Simulation summary

Task: estimate the r2SCAN+SOC result for cinnabar-type HgTe (remark: The undoped crystal's own electrons and holes change the coefficient by 10 μV/K or more up to 10¹⁸ per cm³ at 600 K and up to 10¹⁹ at 900 K, and the second set's often at heavier doping and lower temperature too. Those values, of which some even have their sign reversed, hang on the gap, and on giving electrons and holes the same relaxation time. r2SCAN usually makes a gap too narrow. HSE06 gives these bands a gap of 0.89 eV).
Answer: intrinsic S at 600 K -410 uV/K and intrinsic S at 900 K -292 uV/K

Q: What does r2SCAN+SOC give for tetragonal Ag$_2$CdSiSe$_4$ [I$\bar{4}$2m] (remark: The undoped crystal's own electrons and holes change the coefficient by 10 μV/K or more up to 10¹⁹ per cm³ at 900 K, and the second set's often at heavier doping and lower temperature too. Those values hang on the gap, and on giving electrons and holes the same relaxation time. r2SCAN usually makes a gap too narrow. HSE06 gives these bands a gap of 1.40 eV)?
A: The intrinsic S at 600 K is -492 uV/K and the intrinsic S at 900 K is -334 uV/K.

Task: estimate the r2SCAN+SOC result for cubic Cd$_3$BeSe$_4$ [P$\bar{4}$3m].
Answer: intrinsic S at 900 K -663 uV/K

Task: estimate the HSE06+SOC result for Mg2ScNbN4 [P2/m].
Answer: intrinsic S(600 K) along the σ$_{max}$ axis -382 uV/K, intrinsic S(900 K) along the σ$_{max}$ axis -324 uV/K, Seebeck coefficient α without doping (second most conductive axis, T = 600 K) -458 uV/K, Seebeck coefficient α without doping (second most conductive axis, T = 900 K) -310 uV/K, intrinsic Seebeck coefficient along the least conductive principal axis at 600 K 332 uV/K and intrinsic Seebeck coefficient along the least conductive principal axis at 900 K 362 uV/K

Q: What does r2SCAN+SOC give for Hg5SeS4 [P3m1] (remark: The undoped crystal's own electrons and holes change the coefficient by 10 μV/K or more up to 10¹⁹ per cm³ at 300 K, up to 10²⁰ at 600 K and up to 10²⁰ at 900 K, and the second set's often at heavier doping and lower temperature too. Those values, of which some even have their sign reversed, hang on the gap, and on giving electrons and holes the same relaxation time. r2SCAN can close a real gap)?
A: The intrinsic S at 300 K is -99 uV/K, the intrinsic S at 600 K is -88 uV/K and the intrinsic S at 900 K is -81 uV/K.

Task: estimate the HSE06+SOC result for tetragonal CuGa$_3$As$_2$Se$_2$ [P$\bar{4}$m2].
Answer: intrinsic S at 600 K -562 uV/K and intrinsic S at 900 K -384 uV/K

Task: estimate the r2SCAN+SOC result for tetragonal Al$_2$SbP [I$\bar{4}$2d].
Answer: thermoelectric power of the undoped crystal parallel to the a axis at 900 K -374 uV/K and thermoelectric power of the undoped crystal parallel to the c axis at 900 K -32 uV/K

Task: estimate the HSE06+SOC result for tetragonal La$_3$Ga$_4$Cl [I4/mcm].
Answer: thermoelectric power of the undoped crystal parallel to the a axis at 300 K 4 uV/K, thermoelectric power of the undoped crystal parallel to the a axis at 600 K 10 uV/K, thermoelectric power of the undoped crystal parallel to the a axis at 900 K 16 uV/K, thermoelectric power of the undoped crystal parallel to the c axis at 300 K -17 uV/K, thermoelectric power of the undoped crystal parallel to the c axis at 600 K -22 uV/K and thermoelectric power of the undoped crystal parallel to the c axis at 900 K -22 uV/K

Q: What does r2SCAN+SOC give for orthorhombic SiB$_3$ [Imma]?
A: The thermoelectric power of the undoped crystal parallel to the a axis at 900 K is 308 uV/K, the undoped thermopower at 900 K with ∇T along b is -829 uV/K and the thermoelectric power of the undoped crystal parallel to the c axis at 900 K is -31 uV/K.

Q: What does HSE06+SOC give for tetragonal SrTe$_2$ [I4/mcm]?
A: The thermoelectric power of the undoped crystal parallel to the a axis at 600 K is -27 uV/K, the thermoelectric power of the undoped crystal parallel to the a axis at 900 K is -32 uV/K, the thermoelectric power of the undoped crystal parallel to the c axis at 600 K is 210 uV/K and the thermoelectric power of the undoped crystal parallel to the c axis at 900 K is 174 uV/K.

Q: What does HSE06+SOC give for orthorhombic BiInSe$_3$ [Cmc2$_1$]?
A: The thermoelectric power of the undoped crystal parallel to the a axis at 600 K is -345 uV/K, the thermoelectric power of the undoped crystal parallel to the a axis at 900 K is -208 uV/K, the undoped thermopower at 600 K with ∇T along b is -632 uV/K, the undoped thermopower at 900 K with ∇T along b is -407 uV/K and the thermoelectric power of the undoped crystal parallel to the c axis at 900 K is -164 uV/K.

Task: estimate the HSE06+SOC result for monoclinic ZnSiP [C2/m].
Answer: intrinsic S at 300 K -52 uV/K, intrinsic S at 600 K -48 uV/K and intrinsic S at 900 K -56 uV/K

Q: What does r2SCAN+SOC give for tetragonal Ag(XeF$_2$)$_2$(PF$_6$) [I4/mcm]?
A: The intrinsic S at 900 K is 341 uV/K.

Q: What does r2SCAN+SOC give for monoclinic AgHg$_2$InSe$_4$ [Cm] (remark: The undoped crystal's own electrons and holes change the coefficient by 10 μV/K or more up to 10¹⁹ per cm³ at 300 K, up to 10²⁰ at 600 K and up to 10²⁰ at 900 K, and the second set's often at heavier doping and lower temperature too. Those values, of which some even have their sign reversed, hang on the gap, and on giving electrons and holes the same relaxation time. r2SCAN usually makes a gap too narrow. HSE06 gives these bands a gap of 0.23 eV)?
A: The intrinsic S at 300 K is -31 uV/K, the intrinsic S at 600 K is -36 uV/K and the intrinsic S at 900 K is -42 uV/K.

Task: estimate the r2SCAN+SOC result for tetragonal PdO (remark: The undoped crystal's own electrons and holes change the coefficient by 10 μV/K or more up to 10²¹ per cm³ at 300 K, up to 10²¹ at 600 K and up to 10²¹ at 900 K, and the second set's often at heavier doping and lower temperature too. Those values hang on the overlap, and on giving electrons and holes the same relaxation time. r2SCAN can close a real gap).
Answer: intrinsic S at 300 K 17 uV/K, intrinsic S at 600 K 24 uV/K and intrinsic S at 900 K 26 uV/K

Task: estimate the r2SCAN+SOC result for monoclinic NbAs$_2$ [C2/m] (remark: The undoped crystal's own electrons and holes change the coefficient by 10 μV/K or more up to 10²⁰ per cm³ at 300 K, up to 10²¹ at 600 K and up to 10²¹ at 900 K, and the second set's often at heavier doping and lower temperature too. Those values, of which some even have their sign reversed, hang on the overlap, and on giving electrons and holes the same relaxation time. r2SCAN can close a real gap. HSE06 gives these bands no gap).
Answer: intrinsic S at 300 K 2 uV/K, intrinsic S at 600 K -11 uV/K and intrinsic S at 900 K -20 uV/K

Q: What does r2SCAN+SOC give for MgGe2Se3 [Immm] (remark: The undoped crystal's own electrons and holes change the coefficient by 10 μV/K or more up to 10¹⁹ per cm³ at 900 K, and the second set's often at heavier doping and lower temperature too. Those values hang on the gap, and on giving electrons and holes the same relaxation time. r2SCAN usually makes a gap too narrow. HSE06 gives these bands a gap of 0.88 eV)?
A: The thermoelectric power of the undoped crystal parallel to the a axis at 600 K is 189 uV/K, the thermoelectric power of the undoped crystal parallel to the a axis at 900 K is 165 uV/K, the undoped thermopower at 600 K with ∇T along b is -144 uV/K, the undoped thermopower at 900 K with ∇T along b is -121 uV/K, the thermoelectric power of the undoped crystal parallel to the c axis at 600 K is 332 uV/K and the thermoelectric power of the undoped crystal parallel to the c axis at 900 K is 166 uV/K.

Q: What does HSE06+SOC give for rhombohedral SnSb$_2$Te$_4$ [R$\bar{3}$m]?
A: The intrinsic S at 300 K is 7 uV/K, the intrinsic S at 600 K is 81 uV/K and the intrinsic S at 900 K is 84 uV/K.

Q: What does HSE06+SOC give for marcasite-type CoSb$_2$?
A: The intrinsic S at 300 K is 0 uV/K, the intrinsic S at 600 K is 0 uV/K and the intrinsic S at 900 K is -1 uV/K.

Task: estimate the HSE06+SOC result for trigonal TeSe$_2$ [P$\bar{3}$m1].
Answer: thermoelectric power of the undoped crystal parallel to the a axis at 300 K -122 uV/K, thermoelectric power of the undoped crystal parallel to the a axis at 600 K -38 uV/K, thermoelectric power of the undoped crystal parallel to the a axis at 900 K -17 uV/K, thermoelectric power of the undoped crystal parallel to the c axis at 300 K -35 uV/K, thermoelectric power of the undoped crystal parallel to the c axis at 600 K 39 uV/K and thermoelectric power of the undoped crystal parallel to the c axis at 900 K 74 uV/K

Q: What does HSE06+SOC give for tetragonal In$_2$Te$_5$ [I4/m]?
A: The thermoelectric power of the undoped crystal parallel to the a axis at 900 K is 133 uV/K and the thermoelectric power of the undoped crystal parallel to the c axis at 900 K is -835 uV/K.

Task: estimate the r2SCAN+SOC result for BiS2 [C2/m] (remark: The undoped crystal's own electrons and holes change the coefficient by 10 μV/K or more up to 10¹⁸ per cm³ at 900 K, and the second set's often at heavier doping and lower temperature too. Those values hang on the gap, and on giving electrons and holes the same relaxation time. r2SCAN usually makes a gap too narrow. HSE06 gives these bands a gap of 1.23 eV).
Answer: intrinsic S at 600 K 109 uV/K and intrinsic S at 900 K 113 uV/K

Q: What does r2SCAN+SOC give for InSbTe3 [P21/m] (remark: The undoped crystal's own electrons and holes change the coefficient by 10 μV/K or more up to 10²⁰ per cm³ at 300 K, up to 10²¹ at 600 K and up to 10²¹ at 900 K, and the second set's often at heavier doping and lower temperature too. Those values, of which some even have their sign reversed, hang on the overlap, and on giving electrons and holes the same relaxation time. r2SCAN can close a real gap. HSE06 gives these bands no gap)?
A: The intrinsic S at 300 K is 1 uV/K, the intrinsic S at 600 K is -29 uV/K and the intrinsic S at 900 K is -49 uV/K.

Task: estimate the r2SCAN+SOC result for Er2NiAs2 [P63/mmc] (remark: The undoped crystal's own electrons and holes change the coefficient by 10 μV/K or more up to 10²¹ per cm³ at 300 K, up to 10²¹ at 600 K and up to 10²¹ at 900 K, and the second set's often at heavier doping and lower temperature too. Those values, of which some even have their sign reversed, hang on the overlap, and on giving electrons and holes the same relaxation time. r2SCAN can close a real gap. In the DFT code and without spin-orbit coupling, HSE06 gives these bands no gap).
Answer: thermoelectric power of the undoped crystal parallel to the a axis at 300 K -9 uV/K, thermoelectric power of the undoped crystal parallel to the a axis at 600 K -16 uV/K, thermoelectric power of the undoped crystal parallel to the a axis at 900 K -19 uV/K, thermoelectric power of the undoped crystal parallel to the c axis at 300 K -13 uV/K, thermoelectric power of the undoped crystal parallel to the c axis at 600 K -31 uV/K and thermoelectric power of the undoped crystal parallel to the c axis at 900 K -51 uV/K

Q: What does HSE06+SOC give for tetragonal PtSe [P4$_2$/mmc]?
A: The intrinsic S at 600 K is 119 uV/K and the intrinsic S at 900 K is 26 uV/K.

Task: estimate the r2SCAN+SOC result for monoclinic Hf$_3$N$_4$ [C2/m] (remark: The undoped crystal's own electrons and holes change the coefficient by 10 μV/K or more up to 10¹⁸ per cm³ at 900 K, and the second set's often at heavier doping and lower temperature too. Those values hang on the gap, and on giving electrons and holes the same relaxation time. r2SCAN usually makes a gap too narrow. HSE06 gives these bands a gap of 1.88 eV).
Answer: intrinsic S at 900 K -143 uV/K

Q: What does HSE06+SOC give for 2H-MoSe2 [P63/mmc]?
A: The intrinsic S at 900 K is -140 uV/K.

Task: estimate the r2SCAN+SOC result for tetragonal Al$_2$MoO$_6$ [P4$_2$/mnm] (remark: The undoped crystal's own electrons and holes change the coefficient by 10 μV/K or more up to 10¹⁸ per cm³ at 900 K, and the second set's often at heavier doping and lower temperature too. Those values hang on the gap, and on giving electrons and holes the same relaxation time. r2SCAN usually makes a gap too narrow. HSE06 gives these bands a gap of 2.21 eV).
Answer: intrinsic S at 600 K -180 uV/K and intrinsic S at 900 K -84 uV/K

Q: What does r2SCAN+SOC give for tetragonal Yb$_4$As$_2$O [I4/mmm] (remark: The undoped crystal's own electrons and holes change the coefficient by 10 μV/K or more up to 10²¹ per cm³ at 300 K, up to 10²¹ at 600 K and up to 10²¹ at 900 K, and the second set's often at heavier doping and lower temperature too. Those values, of which some even have their sign reversed, hang on the overlap, and on giving electrons and holes the same relaxation time. r2SCAN can close a real gap; The holes are so heavy that they may hop rather than move in bands, which the calculation assumes)?
A: The intrinsic S at 300 K is -104 uV/K, the intrinsic S at 600 K is -115 uV/K and the intrinsic S at 900 K is -103 uV/K.

Task: estimate the HSE06+SOC result for tetragonal BaScSe$_2$F [P4/mmm].
Answer: thermoelectric power of the undoped crystal parallel to the a axis at 900 K -162 uV/K

Q: What does HSE06+SOC give for monoclinic Au$_2$TeS [Cm]?
A: The intrinsic S(300 K) along the σ$_{max}$ axis is -9 uV/K, the intrinsic S(600 K) along the σ$_{max}$ axis is -20 uV/K, the intrinsic S(900 K) along the σ$_{max}$ axis is -25 uV/K, the Seebeck coefficient α without doping (second most conductive axis, T = 300 K) is -51 uV/K, the Seebeck coefficient α without doping (second most conductive axis, T = 600 K) is -57 uV/K and the Seebeck coefficient α without doping (second most conductive axis, T = 900 K) is -56 uV/K.

Task: estimate the r2SCAN+SOC result for trigonal Ag$_2$GaAlO$_4$ [P$\bar{3}$m1].
Answer: intrinsic S at 900 K -468 uV/K